Formula, Symmetry, Method, Unit cell volume (hexagonal axes) [Å³], Number of formula units Z, Volume per atom [Å³]
Ge4Si, R-3m, PET-OMAD-S (machine-learned potential), 665.0, 6, 22.17